Computed values

1. ordered Sn$_{0.5}$Ge$_{0.5}$O (P4/nmm): rev-vdW-DF2 (remark: doubtful: two programs disagree under rev-vdW-DF2) wavenumber of the lowest-lying optical phonon at the Brillouin zone centre (negative if imaginary) 31.57 cm⁻¹